ZrIrAl (P63/mmc, #194); DFT (r2SCAN); cell volume (Z = 2): 104.0 Å³
Nb3Sn2B4 (Cmmm); DFT (r2SCAN); cell volume: 248.9 Å³; number of formula units Z: 2
VIrSb (F-43m, #216); DFT (r2SCAN); cell volume: 225.6 Å³; number of atoms in the cell: 12
Sr3YFeN4 (P-1, #2); DFT (r2SCAN); cell volume (Z = 2): 311.0 Å³; volume per atom: 17.28 Å³
La2O3 (C2/m); DFT (r2SCAN); cell volume (Z = 32): 2923 Å³
Tl2AgSrCl5 (Cmc21, #36); r²SCAN+rVV10; cell volume: 1012 Å³; number of atoms in the cell: 36
Ru5RhAl6 (Cmmm); DFT-PBEsol; cell volume (Z = 2): 315.6 Å³
Ba3Te4O11 (P-1, #2); DFT (r2SCAN); cell volume: 673.6 Å³; number of atoms in the cell: 36
Cd6Zn2SSe7 (P3m1, #156); BEEF-vdW; cell volume (16 atoms): 454.9 Å³
NaSrAs (F-43m, #216); PET-MAD-S 1.6 (machine-learned potential); cell volume (12 atoms): 372.8 Å³
Sc4YAl3N8 (R3m, #160); DFT-PBEsol; cell volume (hexagonal axes): 502.6 Å³; number of atoms in the cell: 48
Ta2Al3In (Fmmm); hybrid DFT (HSE06); cell volume: 530.1 Å³; number of formula units Z: 4